tetragonal RuFeSc2 (P4/mmm, #123) | DFT (LDA) (remark: doubtful) | unit cell volume (Z = 1): 59.58 Å³ | volume per atom: 14.90 Å³
epsilon-dititanium nitride | DFT (r2SCAN) | unit cell volume: 73.62 Å³ | number of atoms in the cell: 6
hexagonal plutonium trihydride (PuH3) (P63/mmc, #194) | DFT (r2SCAN) | unit cell volume (8 atoms): 82.86 Å³ | volume per atom: 10.36 Å³
sudburyite (palladium antimonide) (P63/mmc, #194) | SCAN | unit cell volume: 81.22 Å³ | number of atoms in the cell: 4
rhombohedral HfSc2BaO6 (R32, #155) | DFT (r2SCAN) | unit cell volume (hexagonal axes): 394.7 Å³ | number of atoms in the cell: 30
LaSeS (Cm) | DFT (r2SCAN) | unit cell volume (Z = 4): 339.2 Å³
monoclinic Ni5RhTi6 (C2/m, #12) | DFT (PBEsol) | unit cell volume: 317.7 Å³ | number of formula units Z: 2
AuAgTe4 (P2/c) | PBE+D3(BJ) | unit cell volume: 330.9 Å³ | number of atoms in the cell: 12 | volume per atom: 27.57 Å³
triclinic HfO4C (P-1, #2) | r2SCAN+rVV10 | unit cell volume: 127.2 Å³ | number of formula units Z: 2
YHfTiRh3 (I4/mmm) | DFT (PBEsol) | unit cell volume (24 atoms): 406.6 Å³ | volume per atom: 16.94 Å³
tetragonal Ta8Si3Ge (P422, #89) | DFT (LDA) | unit cell volume: 188.1 Å³ | number of formula units Z: 1
rutile ruthenium dioxide | hybrid DFT (HSE06) | unit cell volume (Z = 2): 61.40 Å³ | volume per atom: 10.23 Å³
Ta (Im-3m) | rVV10 | unit cell volume (2 atoms): 37.22 Å³ | volume per atom: 18.61 Å³
tetragonal NiPdPt2Mn6 (P4mm, #99) | DFT (PBEsol) (remark: doubtful) | unit cell volume: 131.0 Å³ | number of formula units Z: 1 | volume per atom: 13.10 Å³
NiAs-type MgTe (P63/mmc) | PET-MAD-S 1.6 (machine-learned potential) | unit cell volume: 105.3 Å³ | number of formula units Z: 2 | volume per atom: 26.32 Å³
cubic lithium fluoride (LiF) (Fm-3m, #225) | PET-OMat-S (machine-learned potential) | unit cell volume (Z = 4): 66.96 Å³
alpha-lithium oxide | DFT (PBEsol) | unit cell volume: 96.42 Å³ | number of atoms in the cell: 12 | volume per atom: 8.035 Å³
LiScNbCoCu2Al3 (Pm) | BEEF-vdW | unit cell volume: 138.7 Å³ | number of formula units Z: 1
Li5BiO (F-43m) | r2SCAN+D4 | unit cell volume (Z = 4): 486.6 Å³
BaOs4Sb12 (Im-3) | DFT (r2SCAN) | unit cell volume (Z = 2): 831.0 Å³
BiTaO4 (I41/a) | DFT (r2SCAN) | unit cell volume: 320.9 Å³ | number of formula units Z: 4
orthorhombic Al2GaN3 (Cmc21, #36) | hybrid DFT (HSE06) | unit cell volume (Z = 4): 256.8 Å³
zincblende gallium antimonide | DFT (LDA) | unit cell volume: 222.3 Å³ | number of atoms in the cell: 8
Co4Si3Ge (Cm) | DFT (PBEsol) | unit cell volume: 189.9 Å³ | number of atoms in the cell: 16
orthorhombic NiGd (Cmcm, #63) | DFT (r2SCAN) | unit cell volume: 162.9 Å³ | number of atoms in the cell: 8
Ti2Ta5 (I4/mmm) | SevenNet-l3i5 (machine-learned potential) | unit cell volume: 250.6 Å³ | number of atoms in the cell: 14 | volume per atom: 17.90 Å³
CuGaO2 (I-42d) | DFT (PBEsol) | unit cell volume: 186.2 Å³ | number of atoms in the cell: 16
Ag2Cu3 (R-3m) | SevenNet-l3i5 (machine-learned potential) | unit cell volume (hexagonal axes): 216.7 Å³ | number of formula units Z: 3
B2 ZnYb (Pm-3m, #221) | PET-OMat-S (machine-learned potential) | unit cell volume (2 atoms): 43.11 Å³
monoclinic EuKPSe4 (P21/m, #11) | DFT (r2SCAN) | unit cell volume (14 atoms): 413.6 Å³
trigonal ordered Mo0.5W0.5Se2 (P-3m1, #164) | PBE+D3(BJ) | unit cell volume (12 atoms): 237.6 Å³ | volume per atom: 19.80 Å³
hexagonal Al9Fe2Ba (P6/mmm, #191) | DFT (r2SCAN) | unit cell volume: 217.0 Å³ | number of atoms in the cell: 12